Q: What does r²SCAN give for RuIr2 (I4/mmm, tetragonal)?
A: The unscreened plasma energy of free electrons is 9.26 eV, the least unscreened plasma energy over polarisations is 8.28 eV, the plasmonic quality −ε1/ε2 at 633 nm is 0.59, the sunlight absorbed by an opaque piece is 21 %, the daylight through a 10 nm film is 8 % and the width of hyperbolic range is 0.00 eV.